First-principles data

crystal  space group  theory  remark  result
Ba2Zn5Ge3  Ibam  DFT-r2SCAN  -  unit cell volume 861.2 Å³; number of atoms in the cell 40
Mg4ZnS3Se2  Cm  DFT-r2SCAN  -  unit-cell volume 467.4 Å³; number of atoms in the cell 20; volume per atom 23.37 Å³
niobium phosphide NbP  R3m, no. 160  DFT-r2SCAN  -  unit-cell volume (hexagonal axes, Z = 6) 194.0 Å³
strontium chromium oxide SrCrO2  P4/mmm, no. 123  r2SCAN+U  -  unit cell volume (Z = 1) 54.56 Å³
AgSc5Se6S2  R3m, no. 160  N12  -  cell volume (hexagonal axes, 42 atoms) 987.0 Å³; volume per atom 23.50 Å³
NiSnSb  R-3m  DFT-PBEsol  -  volume of the conventional unit cell (hexagonal axes, Z = 6) 368.2 Å³; volume per atom 20.46 Å³
SrOBr  C2/m  r2SCAN+D3(BJ)  -  unit-cell volume (Z = 4) 292.7 Å³; volume per atom 24.39 Å³
cubic VO  -  LAK  not the ground state; doubtful  unit cell volume 74.83 Å³; number of formula units Z 4
Ag5CuCl8  I-4  r2SCAN+rVV10  -  volume of the conventional unit cell 619.4 Å³; number of formula units Z 2
manganese iron cobalt arsenide Mn4FeCoAs4  I222, no. 23  DFT-r2SCAN  -  conventional cell volume 381.6 Å³; number of formula units Z 2; volume per atom 19.08 Å³
α-BaZrP2O8  C2/m  DFT-PBEsol  -  cell volume V 357.9 Å³; number of formula units Z 2
OH2I3Cl  P21, no. 4  r2SCAN+D4  -  unit cell volume 386.8 Å³; number of atoms in the cell 14
Pb2GeBeTe4  Cmmm, no. 65  PET-OMat-S (machine-learned potential)  -  cell volume V 501.9 Å³; number of formula units Z 2
intermetallic BaMg  Pm-3m, no. 221  DFT-r2SCAN  -  unit cell volume 83.53 Å³; number of formula units Z 1
In2Al3As5  I-4m2  r2SCANh  -  volume of the conventional unit cell 496.0 Å³; number of atoms in the cell 20
InAt  Fm-3m  PET-MAD-S 1.6 (machine-learned potential)  -  unit cell volume 344.6 Å³; number of formula units Z 4
HfTl2Cl4IBr  Cm, no. 8  PET-OMat-S (machine-learned potential)  doubtful: it relaxed to a cell whose proportions differ from the given one's by over 8%  cell volume (Z = 2) 632.8 Å³
intermetallic BaPdAg2  R-3m, no. 166  DFT-r2SCAN  -  unit cell volume (hexagonal axes, Z = 3) 312.5 Å³; volume per atom 26.04 Å³
lead hafnium sulfide PbHfS3  R-3c, no. 167  DFT-r2SCAN  -  cell volume V (hexagonal axes) 698.7 Å³; number of formula units Z 6
β-brass (ZnCu)  -  PET-OMAD-S (machine-learned potential)  -  volume of the unit cell 24.62 Å³; number of formula units Z 1
magnesium vanadium oxide MgV2O5  Cmcm, no. 63  r2SCAN+U  -  unit cell volume 404.2 Å³; number of atoms in the cell 32
FrVP2O8  C2/m, no. 12  r2SCAN+U  -  unit cell volume 380.2 Å³; number of formula units Z 2
Li3RhH6  P21/c  DFT-r2SCAN  -  cell volume 157.2 Å³; number of formula units Z 2; volume per atom 7.860 Å³
Ni2AuCuPb4  P2/m  MACE-MPA-0 (machine-learned potential)  -  unit-cell volume (Z = 1) 173.3 Å³